Computed values

Within PBE, cubic BN is found to have a unit cell volume of 47.74 Å³ and a number of atoms in the cell of 8. Ge (Ia3̄) was studied in PBE, where its unit cell volume equals 352.1 Å³ and its number of atoms in the cell equals 16. FrPH (P1) was studied in r2SCAN+rVV10, where its unit cell volume (Z = 2) equals 196.9 Å³. C₆H₁₀Br₂N₂Pt (P2₁/c) was studied in rVV10, where its unit cell volume equals 982.2 Å³, its number of formula units Z equals 4 and its volume per atom equals 11.69 Å³. CsKPbF6 (P3m1) was studied in PBEsol+D3, where its unit cell volume equals 159.9 Å³, its number of formula units Z equals 1 and its volume per atom equals 17.77 Å³. Ba₂SmFe₃O₇ (Fmm2) was studied in PBE+U, where its unit cell volume equals 1511 Å³ and its number of formula units Z equals 8. YPaPt₂ (Pmmn) was studied in PBEsol, where its unit cell volume (8 atoms) equals 173.4 Å³. CdTe (P6₃mc) was studied in PET-OMat-S (machine-learned potential), where its unit cell volume (12 atoms) equals 436.5 Å³.